Calculated properties

At the PET-MAD-S 1.6 (machine-learned potential) level, ordered InP0.25As0.5Sb0.25 [Pmm2] (remark: without LO-TO splitting) shows a highest phonon wavenumber at q = 0 (without LO–TO splitting) of 301 cm-1.